Calculated properties

## Cs2PbF6 in P-3m1
PET-MAD-S 1.6 (machine-learned potential) results
bulk elastic modulus: 22 GPa

## tetragonal InMn2CrN in P4/mmm
r2SCAN meta-GGA results
imaginary part of the interband dielectric function at 3 eV: 12
imaginary part of the interband dielectric function at 5 eV: 8.7

## V8Rh in I4/mmm
r2SCAN meta-GGA results
shear modulus: 52 GPa

## monoclinic AgSb2 in P21/c
r2SCAN+rVV10 results
minimum silver–antimony bond distance d_min: 2.73 Å

## antiperovskite GaNi3C
MACE-MPA-0 (machine-learned potential) results
ΔHf: -0.09 eV atom⁻¹

## Ge3Ir2Te3 in R-3
r2SCAN meta-GGA results
atomic volume: 22.8 Å^3/atom

## monoclinic HfSnK2Te3Se in Pm
DFT (PBEsol) results
atomic volume: 31.9 Å^3/atom

## trigonal USrLiBr6 in P-31c
r2SCAN+U results
atomic volume: 33.7 Å^3/atom